DFT results

| crystal | method | remark | result |
|---|---|---|---|
| Li(110) bonded to C-terminated W<sub>2</sub>C(110) | r2SCAN+rVV10 | - | ideal work of separation (W<sub>sep</sub>) 2.55 J/m2; work of adhesion (lesser of the work of separation and twice the metal surface energy) 1.10 J/m2; θ<sub>c</sub> 0 deg; equilibrium interfacial distance d<sub>0</sub> 1.46 Å |
| Fm-3m NiSi2(111) on Fm-3m ZrC(100) | r2SCAN+rVV10 | - | separation work 2.46 J/m2; shortest distance across the interface 1.91 Å; Φ(NiSi<sub>2</sub>) − Φ(ZrC) 0.555 eV |
| W(110) bonded to CaF<sub>2</sub>(110) | r2SCAN+rVV10 | this method failed a lab check: a work of adhesion's change between two substrates | ideal work of separation (W<sub>sep</sub>) 0.730 J/m2; work of adhesion (lesser of the work of separation and twice the metal surface energy) 0.726 J/m2; θ<sub>c</sub> 145 deg |
| trigonal CaMg<sub>2</sub>Bi<sub>2</sub>(0001) with a tetragonal FePt(101) overlayer | r2SCAN+rVV10 | this method failed a lab check: work of separation | separation work 1.82 J/m2 |
| orthorhombic KNbO<sub>3</sub>(010) with an orthorhombic SrZrO<sub>3</sub>(001) overlayer, fit 3 | r2SCAN+rVV10 | - | separation work 2.82 J/m2; shortest distance across the interface 2.01 Å; interface dipole potential -0.0343 eV |
| cubic Ir(111) with an orthorhombic BaAg<sub>2</sub>(011) overlayer | r2SCAN+rVV10 | - | separation work 2.41 J/m2; shortest distance across the interface 2.71 Å; Φ(BaAg<sub>2</sub>) − Φ(Ir) -3.28 eV |
| P21/c Bi2O3(010) on C2/c Nb2O5(100) | r2SCAN+rVV10 | - | separation work 0.675 J/m2; shortest distance across the interface 1.87 Å; interface dipole potential -2.13 eV |
| cubic CuCl(110) with a monoclinic Ca<sub>3</sub>WO<sub>6</sub>(001) overlayer | r2SCAN+rVV10 | - | separation work 1.13 J/m2; shortest distance across the interface 1.81 Å; interface dipole potential -1.49 eV |